| formula | symmetry | method | result |
|---|---|---|---|
| Co2Fe2Ge | R-3m | r2SCAN | unit cell volume (hexagonal axes, 15 atoms) 174.3 Å³ |
| NiPt3Sc3 | R-3 | r2SCAN | volume of the unit cell (hexagonal axes, 42 atoms) 709.8 Å³ |
| Cu2MgSc3 | P4/mmm | PET-OMat-S (machine-learned potential) | unit cell volume 116.1 Å³; number of formula units Z 1 |
| CuCd2GaTe4 | I-4 | r2SCAN | unit cell volume 496.7 Å³; number of formula units Z 2 |